formula & space group & theory & result \\
\hline
Ni24Pt5 & I-43m & r²SCAN & abs(m_spin) on Ni (SOC) 0.82 μ_B; abs(m_spin) on Pt (SOC) 0.22 μ_B; net spin moment μS from a spin-orbit calculation 19.16 μB per formula unit \\
MnNpF6 & No. 225 & r2SCAN+U & abs(m_spin) on Mn (SOC) 4.25 μ_B; abs(m_spin) on Np (SOC) 2.44 μ_B \\
Yb2Te4O11 & No. 15 & r²SCAN & abs(m_spin) on Yb (SOC) 0.86 μ_B; net spin moment μS from a spin-orbit calculation 1.83 μB per formula unit \\
Tl3GdBr6 & P21/c & r2SCAN+rVV10 & abs(m_spin) on Gd (SOC) 6.94 μ_B; net spin moment μS from a spin-orbit calculation 6.98 μB per formula unit \\
TlMnSbSe3 & No. 11 & r2SCAN+rVV10 & abs(m_spin) on Mn (SOC) 4.13 μ_B \\
U2NiSb4 & No. 115 & r2SCAN+rVV10 & abs(m_spin) on U (SOC) 2.15 μ_B \\
Tl3Mg2MnCl9 & No. 164 & r2SCAN+U+rVV10 & abs(m_spin) on Mn (SOC) 4.46 μ_B \\
Mn2Pt9Cu & No. 123 & r²SCAN & abs(m_spin) on Mn (SOC) 4.04 μ_B \\